Computed values

NaO2 (Pnnm) was studied in r2SCAN (remark: may be too low, without LO-TO splitting), where its highest phonon frequency equals 1233 cm-1. Within r2SCAN, ordered In0.75Al1.25O3 (Ia-3d) is found to have a highest phonon frequency of 900 cm-1, a mean phonon frequency of 426 cm-1, a Debye temperature of the mean phonon frequency of 817 K, a widest phonon gap of 56 cm-1, a zero point energy of 79.2 meV/atom and an isochoric specific heat at 298 K of 0.520 J/(g K).